| crystal | symmetry | theory | volume of the unit cell (hexagonal axes, 30 atoms) [Å³] |
|---|---|---|---|
| ferroelectric TaLiO3 | R3c, rhombohedral | DFT (LDA) | 306.6 |